Calculated properties

Formula  Space group  Case  Method  Density of states within about 0.2 eV of the Fermi energy [states/eV per atom]  Mean carrier speed at the Fermi energy [10⁵ m/s]
ordered Mg0.5Cd0.5Cu  Fm-3m  cell parameters taken from MgCu2In  PBEsol  0.272  12.48